First-principles data

formula & space group & case & functional & result & experiment \\
\hline
Pd₆Ca₂BAs & #59 & - & r2SCAN meta-GGA & density of states at the Fermi level 0.35 per eV per atom & - \\
21H-carborundum & - & (0001)-plane biaxial strain: +3%, cell clamped out of plane & AM05 & calculated minimum vertical band gap 2.577 eV & unstrained SiC (3C, F-43m): smallest direct gap 6.0 eV (298 K) \\